## Nb3VO10 (Pm)
HSE06+D3 results
volume of the unit cell (14 atoms): 186.4 Å³

## ZrPt3Ge2Si2 (No. 6)
DFT-PBEsol results
unit-cell volume (Z = 1): 135.3 Å³
volume per atom: 16.92 Å³

## CoIrGa6 (No. 31)
revPBE results
unit cell volume: 281.2 Å³
number of formula units Z: 2

## NaNiSnO4 (No. 26)
PBE+U results
unit cell volume (14 atoms): 180.3 Å³

## PbSnSe2 (Pmm2)
LAK results
remark: doubtful: it relaxed to a cell whose proportions differ from the given one's by over 8%
unit-cell volume: 126.9 Å³
number of formula units Z: 1
volume per atom: 31.73 Å³

## Bi3SbS2Te4 (No. 8)
PET-OMat-S (machine-learned potential) results
remark: doubtful: it relaxed to a cell whose proportions differ from the given one's by over 8%
unit cell volume (20 atoms): 699.9 Å³

## PbSnS2 (No. 166)
SevenNet-0 (machine-learned potential) results
cell volume V (hexagonal axes, Z = 3): 312.9 Å³

## hcp tantalum
PET-OMAD-S (machine-learned potential) results
volume of the unit cell: 36.29 Å³
number of atoms in the cell: 2

## WRuIr2 (No. 40)
DFT-PBEsol results
unit cell volume (Z = 4): 226.0 Å³
volume per atom: 14.12 Å³

## LuHfAu4 (No. 123)
DFT-r2SCAN results
cell volume (Z = 1): 113.9 Å³
volume per atom: 18.99 Å³

## Sr5Rh3 (P63/mcm)
DFT-r2SCAN results
conventional cell volume (16 atoms): 458.9 Å³

## KSmS2 (No. 166)
r2SCAN+rVV10 results
unit cell volume (hexagonal axes, Z = 3): 319.9 Å³

## Zr3Ti2Ag (P4/mmm)
MACE-MPA-0 (machine-learned potential) results
cell volume (Z = 1): 121.9 Å³
volume per atom: 20.31 Å³

## Ti3SnO8 (No. 71)
DFT-r2SCAN results
unit cell volume: 260.2 Å³
number of atoms in the cell: 24

## ScIrGa (P-62m)
DFT-r2SCAN results
unit-cell volume (Z = 3): 152.9 Å³

## Cu2ZnSnO4 (No. 164)
DFT-PBEsol results
volume of the conventional unit cell (8 atoms): 104.5 Å³
volume per atom: 13.06 Å³

## Al2Se3 (Cc)
r2SCANh results
cell volume V (20 atoms): 504.4 Å³
volume per atom: 25.22 Å³

## zinc silicon nitride (No. 166)
WC results
cell volume V (hexagonal axes, Z = 3): 147.7 Å³

## CrCo8 (No. 139)
PET-OMat-S (machine-learned potential) results
unit cell volume (Z = 2): 196.0 Å³

## Hf2MnPb2 (No. 139)
DFT-r2SCAN results
unit cell volume (10 atoms): 238.0 Å³

## Zr2GeSiO8 (No. 156)
MACE-MPA-0 (machine-learned potential) results
volume of the conventional unit cell: 295.3 Å³
number of formula units Z: 1
volume per atom: 24.61 Å³

## K3Pd4F13 (No. 139)
DFT-r2SCAN results
unit cell volume (Z = 2): 571.6 Å³

## TiZn2Sb (No. 119)
DFT-PBEsol results
cell volume V: 132.7 Å³
number of atoms in the cell: 8

## Mg3Sc2 (No. 166)
TM results
unit-cell volume (hexagonal axes, Z = 3): 347.5 Å³